Calculated properties

- FeZn (space group Pmma): r²SCAN conventional cell volume (4 atoms) 50.44 Å³
- PtSn (space group Pnma): PBEsol cell volume V (Z = 4) 153.7 Å³, volume per atom 19.21 Å³
- ordered V$_{6}$Mo$_{0.5}$W$_{0.5}$Mn (space group I4/mmm): r²SCAN+rVV10 unit cell volume 416.1 Å³, number of atoms in the cell 32, volume per atom 13.00 Å³
- In3Ga3As2Sb4 (space group Cm): MACE-MPA-0+D3(BJ) (machine-learned potential) conventional cell volume 708.8 Å³, number of atoms in the cell 24
- WCl$_{2}$F$_{2}$ (space group Immm): r²SCAN+rVV10 unit-cell volume 356.0 Å³, number of formula units Z 4
- Be8PbGe7As4P12 (space group P1): r²SCANh volume of the conventional unit cell 586.6 Å³, number of formula units Z 1
- Sc$_{3}$Au$_{2}$In (space group P4/mmm): r²SCAN-L volume of the unit cell 123.1 Å³, number of atoms in the cell 6, volume per atom 20.52 Å³
- inverse perovskite La$_{3}$InN: PBEsol conventional cell volume (5 atoms) 129.8 Å³, volume per atom 25.97 Å³
- FeTi (space group R-3m): PBEsol unit cell volume (hexagonal axes) 74.13 Å³, number of atoms in the cell 6
- FeIr$_{3}$ (space group P4/mmm): BEEF-vdW unit cell volume 56.22 Å³, number of atoms in the cell 4
- Mg$_{2}$ScIn$_{3}$ (space group Cmmm): MACE-MPA-0 (machine-learned potential) conventional cell volume 271.4 Å³, number of formula units Z 2, volume per atom 22.62 Å³
- TaNb$_{3}$O$_{8}$F$_{4}$ (space group Pmm2): r²SCAN cell volume 243.5 Å³, number of formula units Z 1, volume per atom 15.22 Å³
- Ca$_{3}$BN$_{3}$ (space group P4/mmm): r²SCAN conventional cell volume (Z = 1) 102.1 Å³, volume per atom 14.58 Å³
- Rb2KTiBr6 (space group Pmmn): r²SCAN+U+rVV10 unit-cell volume (20 atoms) 723.6 Å³, volume per atom 36.18 Å³
- LaAu$_{2}$ (space group P6/mmm): r²SCAN conventional cell volume (3 atoms) 73.25 Å³
- In$_{2}$NP (space group R3m): SevenNet-l3i5 (machine-learned potential) cell volume V (hexagonal axes) 246.5 Å³, number of formula units Z 3
- Co₁₂NdB₆ (space group R3̄m, No. 166): r²SCAN unit cell volume (hexagonal axes, 57 atoms) 563.7 Å³
- Sc$_{2}$Ag$_{3}$ (space group I4/mmm): HISS unit-cell volume 194.4 Å³, number of formula units Z 2, volume per atom 19.44 Å³
- TiO$_{2}$-II: GFN1-xTB (tight binding) unit cell volume (Z = 4) 109.9 Å³, volume per atom 9.156 Å³
- CdZn$_{2}$SeTe$_{2}$ (space group P2): HISS unit cell volume 153.5 Å³, number of formula units Z 1
- Cd$_{3}$Zn$_{3}$S$_{2}$Te$_{4}$ (space group Cm): PBEsol unit cell volume (24 atoms) 665.1 Å³, volume per atom 27.71 Å³
- Li$_{2}$NbVSe$_{4}$ (space group P$\bar{6}$m2): PET-OMat-S (machine-learned potential) unit cell volume (8 atoms) 142.4 Å³, volume per atom 17.80 Å³
- AuIrTe$_{4}$ (space group P2/m): r²SCAN+rVV10 unit cell volume (Z = 1) 159.2 Å³
- Ca$_{3}$Al$_{2}$TiSi$_{3}$O$_{13}$F$_{2}$ (space group P$\bar{1}$): r²SCAN volume of the conventional unit cell (48 atoms) 529.0 Å³, volume per atom 11.02 Å³